Calculated properties

With GGA-PBE, we obtain for orthorhombic Ti₂Ni₅Pt in No. 63 a total spin moment of 0.00 μB per formula unit.

Calculations on hexagonal Ca₅As₃H in No. 193 with HSE yield a total spin moment of 0.00 μB per formula unit.

Calculations on monoclinic Ca₂CrWO₆ in No. 14 with r2SCAN+U yield a total spin moment of 0.00 μB per formula unit.

Calculations on rhombohedral Th₄CuAl₇ in No. 166 with r²SCAN yield a total spin moment of 0.00 μB per formula unit.

Calculations on Ti2ZnN in P63/mmc with GGA-PBEsol yield a total spin moment of 0.00 μB per formula unit.

With HSE, we obtain for SrMg2P2 in P-3m1 a total spin moment of 0.00 μB per formula unit.

With revPBE+D3, we obtain for fayalite (iron(II) orthosilicate) (remark: D3 may have made this false; in its own antiferromagnetic order) a total spin moment of 0.00 μB per formula unit.

Calculations on rhombohedral Cs₃Au₃Sb₂ in No. 166 with r²SCAN yield a total spin moment of 0.00 μB per formula unit.

Calculations on CdNiO2 in Pmmm with TASK yield a total spin moment of 0.00 μB per formula unit.

Calculations on trigonal PbSe₂ (lead diselenide) in No. 164 with r2SCAN+rVV10 yield a total spin moment of 0.00 μB per formula unit.

With GGA-PBE, we obtain for Ir5NiIn2C2 in P4/mbm a total spin moment of 0.00 μB per formula unit.

Calculations on RbBiF6 in P43 with r²SCAN yield a total spin moment of 0.00 μB per formula unit.

Calculations on orthorhombic NpAu₂Ge₂ in No. 69 with GGA-PBEsol (remark: not the ground state) yield a total spin moment of 4.06 μB per formula unit.

With r2SCAN+rVV10, we obtain for trigonal Pb₇Bi₄Te₁₁Se₂ in No. 164 a total spin moment of 0.00 μB per formula unit.

Calculations on orthorhombic YFeOs in No. 62 with r²SCAN yield a total spin moment of 0.00 μB per formula unit.

Calculations on tetragonal CoRu₃Al₄ in No. 139 with r²SCAN yield a total spin moment of 0.00 μB per formula unit.

Calculations on orthorhombic Mn₃ZnCo₂Ga₂N₂ in No. 69 with GGA-PBE (remark: doubtful; another spin order may be lower) yield a total spin moment of 4.92 μB per formula unit.

With r2SCAN+rVV10, we obtain for γ-silver monoiodide a total spin moment of 0.00 μB per formula unit.

With GGA-PBE, we obtain for cubic V₆Co₆C in No. 227 a total spin moment of 0.00 μB per formula unit.

Calculations on hexagonal ZrAl₃C₃ in No. 187 with r²SCAN yield a total spin moment of 0.60 μB per formula unit.

With GGA-PBEsol, we obtain for rhombohedral TiCr₃Se₆ in No. 146 (remark: another spin order may be lower) a total spin moment of 2.01 μB per formula unit.

Calculations on Li8Tl4Bi3Sb in P-3m1 with r2SCAN+rVV10 yield a total spin moment of 0.00 μB per formula unit.

With r2SCAN+rVV10, we obtain for monoclinic Ag₂IrF₈ in No. 12 a total spin moment of 3.00 μB per formula unit.

With r2SCANh, we obtain for orthorhombic GaGeSi₃As in No. 19 a total spin moment of 0.00 μB per formula unit.